Fe2Ni2Ir (Cmcm) by r²SCAN → total spin moment 8.48 μB per formula unit
BeCo2O4 (P6_3mc, no. 186) by r²SCAN → total spin moment 0.00 μB per formula unit
Cr3SeBr7 (P3m1, no. 156) by r2SCAN+rVV10 → total spin moment 9.00 μB per formula unit
Na3CuI4 (Pmn21) by r²SCAN → total spin moment 0.00 μB per formula unit